Crystal; Symmetry; Theory; Result
tetragonal PdAuIn4; P4/mmm; DFT-PBEsol; unit cell volume (6 atoms) 133.8 Å³
orthorhombic ZnAlPO; Pca2_1; r²SCAN+rVV10; volume of the unit cell (Z = 4) 244.5 Å³
monoclinic KSb5S8; Pc; HSEsol; "cell volume 1422 Å³; number of formula units Z 4"
trigonal Na2SnF6; P-31m; DFT-PBEsol; "conventional cell volume (9 atoms) 124.2 Å³; volume per atom 13.81 Å³"
orthorhombic ordered Rb0.5Li2.5H2At; C222; DFT-HSE06; cell volume (24 atoms) 438.1 Å³
rhombohedral MgGa2P2; R-3m; MACE-MPA-0 (machine-learned potential); unit cell volume (hexagonal axes, Z = 3) 296.8 Å³
rhombohedral La3Zr3Pd8; R3; PET-OMAD-S (machine-learned potential); volume of the unit cell (hexagonal axes, 42 atoms) 845.4 Å³
tetragonal V4Nb3; I4/mmm; DFT-HSE06; "unit cell volume 212.4 Å³; number of formula units Z 2"
trigonal NaCu3SSe; P3m1; DFT-r2SCAN; "cell volume 130.2 Å³; number of formula units Z 1"
tetragonal LaLuV2O8; I-4m2; DFT-PBEsol; "unit cell volume 331.1 Å³; number of atoms in the cell 24"
cubic BaZn; Pm-3m; PET-OMat-S (machine-learned potential); "cell volume V 70.17 Å³; number of formula units Z 1"
KGd2Ru8Si4As4; P4/mmm; DFT-r2SCAN; "unit cell volume (19 atoms) 389.1 Å³; volume per atom 20.48 Å³"
In2MoO6; P42/mnm; DFT-HSE06; "unit cell volume 219.6 Å³; number of atoms in the cell 18; volume per atom 12.20 Å³"
monoclinic KTaS3; Cc; r²SCANh; "unit-cell volume 541.4 Å³; number of formula units Z 4"
monoclinic MnNiP4; P2/m; DFT-r2SCAN; unit-cell volume (6 atoms) 78.63 Å³
cubic HfPd3; Pm-3m; HSEsol; "cell volume V (Z = 1) 61.40 Å³; volume per atom 15.35 Å³"
Ti3Ru2Ag; P4/mmm; DFT-r2SCAN; unit cell volume (Z = 1) 92.28 Å³
orthorhombic Ag2IBr; Imm2; GFN1-xTB (tight binding); "unit cell volume 865.7 Å³; number of formula units Z 8; volume per atom 27.05 Å³"
trigonal LaIrSbO6; P312; DFT-PBEsol; "volume of the conventional unit cell 124.7 Å³; number of atoms in the cell 9; volume per atom 13.85 Å³"
rhombohedral SnZnSe2; R3m; DFT (LDA); "cell volume V (hexagonal axes, Z = 3) 304.0 Å³; volume per atom 25.33 Å³"
tetragonal ordered Sc0.6In0.2Ga0.2N; I4mm; DFT-PBEsol; unit cell volume (20 atoms) 224.5 Å³
trigonal Ga4Al2As3P3; P3m1; DFT-PBEsol; "volume of the unit cell 257.5 Å³; number of atoms in the cell 12; volume per atom 21.46 Å³"
trigonal ScTlMo2O8; P-3m1; PET-OMat-S (machine-learned potential); "volume of the conventional unit cell 229.3 Å³; number of formula units Z 1"
Sn2GeSiO8; I-4; MACE-MPA-0 (machine-learned potential); unit cell volume (24 atoms) 249.8 Å³